Computed values

LaInTe2 in Amm2, hole carriers / HSE06 + spin-orbit coupling / Seebeck coefficient at 300 K (doping 1e+18 per cm³): 414 μV/K / Seebeck coefficient at 300 K (doping 1e+19 per cm³): 223 μV/K / Seebeck coefficient at 300 K (doping 1e+20 per cm³): 84 μV/K
InSbSe3 in Cmc21, holes / r²SCAN + spin-orbit coupling (remark: The undoped crystal's own electrons and holes change the coefficient by 10 μV/K or more up to 10¹⁸ per cm³ at 600 K and up to 10¹⁹ at 900 K, and the second set's often at heavier doping and lower temperature too. Those values, of which some even have their sign reversed, hang on the gap, and on giving electrons and holes the same relaxation time. r2SCAN usually makes a gap too narrow. HSE06 gives these bands a gap of 0.58 eV) / Seebeck coefficient at 300 K (doping 1e+18 per cm³): 434 μV/K / Seebeck coefficient at 300 K (doping 1e+19 per cm³): 248 μV/K / Seebeck coefficient at 300 K (doping 1e+20 per cm³): 121 μV/K / Seebeck coefficient at 300 K (doping 1e+21 per cm³): 46 μV/K
AsPO5 in P2_12_12_1, mobile electrons / HSE06 + spin-orbit coupling / Seebeck coefficient at 300 K (doping 1e+18 per cm³): -404 μV/K / Seebeck coefficient at 300 K (doping 1e+19 per cm³): -214 μV/K / Seebeck coefficient at 300 K (doping 1e+20 per cm³): -68 μV/K
HfSe2 in R-3m, holes / HSE06 + spin-orbit coupling / Seebeck coefficient at 300 K (doping 1e+18 per cm³): 394 μV/K / Seebeck coefficient at 300 K (doping 1e+19 per cm³): 207 μV/K / Seebeck coefficient at 300 K (doping 1e+20 per cm³): 84 μV/K / Seebeck coefficient at 300 K (doping 1e+21 per cm³): 26 μV/K
C20H26O16Zn2 in P-1, holes / r²SCAN + spin-orbit coupling (remark: The holes are so heavy that they may hop rather than move in bands, which the calculation assumes) / Seebeck coefficient at 300 K (doping 1e+18 per cm³): 703 μV/K / Seebeck coefficient at 300 K (doping 1e+19 per cm³): 504 μV/K / Seebeck coefficient at 300 K (doping 1e+20 per cm³): 305 μV/K / Seebeck coefficient at 300 K (doping 1e+21 per cm³): 97 μV/K
CsPb(CO3)F in P-6m2, mobile electrons / HSE06 + spin-orbit coupling / Seebeck coefficient at 300 K (doping 1e+18 per cm³): -520 μV/K / Seebeck coefficient at 300 K (doping 1e+19 per cm³): -324 μV/K / Seebeck coefficient at 300 K (doping 1e+20 per cm³): -147 μV/K / Seebeck coefficient at 300 K (doping 1e+21 per cm³): -46 μV/K
BaLaCuO3 in Cmcm, hole carriers / r²SCAN + spin-orbit coupling / Seebeck coefficient at 300 K (doping 1e+18 per cm³): 756 μV/K / Seebeck coefficient at 300 K (doping 1e+19 per cm³): 558 μV/K / Seebeck coefficient at 300 K (doping 1e+20 per cm³): 360 μV/K / Seebeck coefficient at 300 K (doping 1e+21 per cm³): 165 μV/K
Cu2AuAsSe4 in I-42m, mobile electrons / r²SCAN + spin-orbit coupling (remark: The undoped crystal's own electrons and holes change the coefficient by 10 μV/K or more up to 10²⁰ per cm³ at 300 K, up to 10²¹ at 600 K and up to 10²¹ at 900 K, and the second set's often at heavier doping and lower temperature too. Those values, of which some even have their sign reversed, hang on the overlap, and on giving electrons and holes the same relaxation time. r2SCAN can close a real gap) / Seebeck coefficient at 300 K (doping 1e+18 per cm³): 24 μV/K / Seebeck coefficient at 300 K (doping 1e+19 per cm³): 24 μV/K / Seebeck coefficient at 300 K (doping 1e+20 per cm³): 20 μV/K / Seebeck coefficient at 300 K (doping 1e+21 per cm³): -25 μV/K
high-temperature Ru2Ge3, mobile electrons / r²SCAN + spin-orbit coupling (remark: The undoped crystal's own electrons and holes change the coefficient by 10 μV/K or more up to 10¹⁹ per cm³ at 600 K and up to 10²⁰ at 900 K, and the second set's often at heavier doping and lower temperature too. Those values, of which some even have their sign reversed, hang on the gap, and on giving electrons and holes the same relaxation time. HSE06 gives these bands a gap of 0.78 eV) / Seebeck coefficient at 300 K (doping 1e+18 per cm³): -661 μV/K / Seebeck coefficient at 300 K (doping 1e+19 per cm³): -463 μV/K / Seebeck coefficient at 300 K (doping 1e+20 per cm³): -270 μV/K / Seebeck coefficient at 300 K (doping 1e+21 per cm³): -110 μV/K
Bi(HSeO3)(SeO3) in Cc, hole carriers / HSE06 + spin-orbit coupling / Seebeck coefficient at 300 K (doping 1e+18 per cm³): 711 μV/K / Seebeck coefficient at 300 K (doping 1e+19 per cm³): 513 μV/K / Seebeck coefficient at 300 K (doping 1e+20 per cm³): 315 μV/K / Seebeck coefficient at 300 K (doping 1e+21 per cm³): 127 μV/K
BiNbO4 in Cmc2_1, mobile electrons / r²SCAN + spin-orbit coupling / Seebeck coefficient at 300 K (doping 1e+18 per cm³): -495 μV/K / Seebeck coefficient at 300 K (doping 1e+19 per cm³): -300 μV/K / Seebeck coefficient at 300 K (doping 1e+20 per cm³): -132 μV/K / Seebeck coefficient at 300 K (doping 1e+21 per cm³): -25 μV/K
NaSi in C2/c, hole carriers / r²SCAN + spin-orbit coupling / Seebeck coefficient at 300 K (doping 1e+18 per cm³): 602 μV/K / Seebeck coefficient at 300 K (doping 1e+19 per cm³): 403 μV/K / Seebeck coefficient at 300 K (doping 1e+20 per cm³): 207 μV/K / Seebeck coefficient at 300 K (doping 1e+21 per cm³): 64 μV/K
TeSe5 in C2, electrons / r²SCAN + spin-orbit coupling (remark: The undoped crystal's own electrons and holes change the coefficient by 10 μV/K or more up to 10¹⁸ per cm³ at 900 K, and the second set's often at heavier doping and lower temperature too. Those values hang on the gap, and on giving electrons and holes the same relaxation time. r2SCAN usually makes a gap too narrow. HSE06 gives these bands a gap of 1.30 eV) / Seebeck coefficient at 300 K (doping 1e+18 per cm³): -350 μV/K / Seebeck coefficient at 300 K (doping 1e+19 per cm³): -168 μV/K / Seebeck coefficient at 300 K (doping 1e+20 per cm³): -65 μV/K / Seebeck coefficient at 300 K (doping 1e+21 per cm³): -48 μV/K
BaAl(BO3)F2 in P6_3/m, hole carriers / r²SCAN + spin-orbit coupling (remark: The holes are so heavy that they may hop rather than move in bands, which the calculation assumes) / Seebeck coefficient at 300 K (doping 1e+18 per cm³): 811 μV/K / Seebeck coefficient at 300 K (doping 1e+19 per cm³): 612 μV/K / Seebeck coefficient at 300 K (doping 1e+20 per cm³): 414 μV/K / Seebeck coefficient at 300 K (doping 1e+21 per cm³): 213 μV/K
AlSiCN in P3m1, mobile electrons / HSE06 + spin-orbit coupling / Seebeck coefficient at 300 K (doping 1e+18 per cm³): -507 μV/K / Seebeck coefficient at 300 K (doping 1e+19 per cm³): -318 μV/K / Seebeck coefficient at 300 K (doping 1e+20 per cm³): -168 μV/K / Seebeck coefficient at 300 K (doping 1e+21 per cm³): -54 μV/K
Ba2Sr2P2O in I4/mmm, mobile electrons / r²SCAN + spin-orbit coupling (remark: The undoped crystal's own electrons and holes change the coefficient by 10 μV/K or more up to 10¹⁸ per cm³ at 900 K, and the second set's often at heavier doping and lower temperature too. Those values hang on the gap, and on giving electrons and holes the same relaxation time. r2SCAN usually makes a gap too narrow. HSE06 gives these bands a gap of 1.19 eV) / Seebeck coefficient at 300 K (doping 1e+18 per cm³): -356 μV/K / Seebeck coefficient at 300 K (doping 1e+19 per cm³): -172 μV/K / Seebeck coefficient at 300 K (doping 1e+20 per cm³): -52 μV/K
BaSr3O4 in Cmmm, holes / HSE06 + spin-orbit coupling / Seebeck coefficient at 300 K (doping 1e+18 per cm³): 656 μV/K / Seebeck coefficient at 300 K (doping 1e+19 per cm³): 459 μV/K / Seebeck coefficient at 300 K (doping 1e+20 per cm³): 275 μV/K / Seebeck coefficient at 300 K (doping 1e+21 per cm³): 132 μV/K
BaMoO4 in I41/amd, holes / HSE06 + spin-orbit coupling / Seebeck coefficient at 300 K (doping 1e+18 per cm³): 781 μV/K / Seebeck coefficient at 300 K (doping 1e+19 per cm³): 583 μV/K / Seebeck coefficient at 300 K (doping 1e+20 per cm³): 385 μV/K / Seebeck coefficient at 300 K (doping 1e+21 per cm³): 192 μV/K
GaF3 in Cmcm, mobile electrons / r²SCAN + spin-orbit coupling / Seebeck coefficient at 300 K (doping 1e+18 per cm³): -408 μV/K / Seebeck coefficient at 300 K (doping 1e+19 per cm³): -217 μV/K / Seebeck coefficient at 300 K (doping 1e+20 per cm³): -70 μV/K
CsNbF6 in R-3, hole carriers / HSE06 + spin-orbit coupling (remark: The holes are so heavy that they may hop rather than move in bands, which the calculation assumes) / Seebeck coefficient at 300 K (doping 1e+18 per cm³): 846 μV/K / Seebeck coefficient at 300 K (doping 1e+19 per cm³): 647 μV/K / Seebeck coefficient at 300 K (doping 1e+20 per cm³): 449 μV/K / Seebeck coefficient at 300 K (doping 1e+21 per cm³): 253 μV/K
Cu2CdGeSe2S2 in C2, mobile electrons / HSE06 + spin-orbit coupling / Seebeck coefficient at 300 K (doping 1e+18 per cm³): -250 μV/K / Seebeck coefficient at 300 K (doping 1e+19 per cm³): -89 μV/K / Seebeck coefficient at 300 K (doping 1e+20 per cm³): -27 μV/K
cubic AlN in F-43m, mobile electrons / r²SCAN + spin-orbit coupling / Seebeck coefficient at 300 K (doping 1e+18 per cm³): -464 μV/K / Seebeck coefficient at 300 K (doping 1e+19 per cm³): -269 μV/K / Seebeck coefficient at 300 K (doping 1e+20 per cm³): -103 μV/K / Seebeck coefficient at 300 K (doping 1e+21 per cm³): -25 μV/K
1T-SnSe2 in P-3m1, holes / r²SCAN + spin-orbit coupling (remark: The undoped crystal's own electrons and holes change the coefficient by 10 μV/K or more up to 10¹⁸ per cm³ at 600 K and up to 10¹⁹ at 900 K, and the second set's often at heavier doping and lower temperature too. Those values, of which some even have their sign reversed, hang on the gap, and on giving electrons and holes the same relaxation time. r2SCAN usually makes a gap too narrow. HSE06 gives these bands a gap of 1.21 eV) / Seebeck coefficient at 300 K (doping 1e+18 per cm³): 641 μV/K / Seebeck coefficient at 300 K (doping 1e+19 per cm³): 443 μV/K / Seebeck coefficient at 300 K (doping 1e+20 per cm³): 251 μV/K / Seebeck coefficient at 300 K (doping 1e+21 per cm³): 88 μV/K
Ge3Sb2O9 in P63/m, electrons / r²SCAN + spin-orbit coupling / Seebeck coefficient at 300 K (doping 1e+18 per cm³): -586 μV/K / Seebeck coefficient at 300 K (doping 1e+19 per cm³): -389 μV/K / Seebeck coefficient at 300 K (doping 1e+20 per cm³): -199 μV/K / Seebeck coefficient at 300 K (doping 1e+21 per cm³): -52 μV/K
HgC4N3H5Cl2 in P21/m, electrons / r²SCAN + spin-orbit coupling / Seebeck coefficient at 300 K (doping 1e+18 per cm³): -508 μV/K / Seebeck coefficient at 300 K (doping 1e+19 per cm³): -313 μV/K / Seebeck coefficient at 300 K (doping 1e+20 per cm³): -136 μV/K / Seebeck coefficient at 300 K (doping 1e+21 per cm³): -41 μV/K
Ba2SrTeO6 in R-3, electrons / r²SCAN + spin-orbit coupling / Seebeck coefficient at 300 K (doping 1e+18 per cm³): -399 μV/K / Seebeck coefficient at 300 K (doping 1e+19 per cm³): -209 μV/K / Seebeck coefficient at 300 K (doping 1e+20 per cm³): -67 μV/K / Seebeck coefficient at 300 K (doping 1e+21 per cm³): -41 μV/K
TlP5 in Pmc2_1, mobile electrons / r²SCAN + spin-orbit coupling / Seebeck coefficient at 300 K (doping 1e+18 per cm³): -534 μV/K / Seebeck coefficient at 300 K (doping 1e+19 per cm³): -340 μV/K / Seebeck coefficient at 300 K (doping 1e+20 per cm³): -168 μV/K / Seebeck coefficient at 300 K (doping 1e+21 per cm³): -52 μV/K
Sr3(BO3)As in P63/mmc, electrons / HSE06 + spin-orbit coupling / Seebeck coefficient at 300 K (doping 1e+18 per cm³): -328 μV/K / Seebeck coefficient at 300 K (doping 1e+19 per cm³): -146 μV/K / Seebeck coefficient at 300 K (doping 1e+20 per cm³): -47 μV/K
Bi2Sn3Te2S4 in R-3m, mobile electrons / HSE06 + spin-orbit coupling / Seebeck coefficient at 300 K (doping 1e+18 per cm³): -162 μV/K / Seebeck coefficient at 300 K (doping 1e+19 per cm³): -104 μV/K / Seebeck coefficient at 300 K (doping 1e+20 per cm³): -36 μV/K
ScCuGe in P-62m, hole carriers / r²SCAN + spin-orbit coupling (remark: The undoped crystal's own electrons and holes change the coefficient by 10 μV/K or more up to 10²¹ per cm³ at 300 K, up to 10²¹ at 600 K and up to 10²¹ at 900 K, and the second set's often at heavier doping and lower temperature too. Those values, of which some even have their sign reversed, hang on the overlap, and on giving electrons and holes the same relaxation time. r2SCAN can close a real gap. HSE06 gives these bands no gap) / Seebeck coefficient at 300 K (doping 1e+18 per cm³): -13 μV/K / Seebeck coefficient at 300 K (doping 1e+19 per cm³): -13 μV/K / Seebeck coefficient at 300 K (doping 1e+20 per cm³): -14 μV/K / Seebeck coefficient at 300 K (doping 1e+21 per cm³): -5 μV/K
2H-GaSb, mobile electrons / HSE06 + spin-orbit coupling / Seebeck coefficient at 300 K (doping 1e+18 per cm³): -290 μV/K / Seebeck coefficient at 300 K (doping 1e+19 per cm³): -113 μV/K / Seebeck coefficient at 300 K (doping 1e+20 per cm³): -76 μV/K
Cu2CdSiSe2S2 in C2, hole carriers / r²SCAN + spin-orbit coupling (remark: The undoped crystal's own electrons and holes change the coefficient by 10 μV/K or more up to 10¹⁸ per cm³ at 900 K, and the second set's often at heavier doping and lower temperature too. Those values hang on the gap, and on giving electrons and holes the same relaxation time. r2SCAN usually makes a gap too narrow. HSE06 gives these bands a gap of 1.85 eV) / Seebeck coefficient at 300 K (doping 1e+18 per cm³): 590 μV/K / Seebeck coefficient at 300 K (doping 1e+19 per cm³): 395 μV/K / Seebeck coefficient at 300 K (doping 1e+20 per cm³): 218 μV/K / Seebeck coefficient at 300 K (doping 1e+21 per cm³): 102 μV/K